Crystal, Space group, Theory, Unit cell volume (Z = 1) [Å³], Volume per atom [Å³]
AgGa2Si2AsP4, P1, r²SCAN, 201.9, 20.19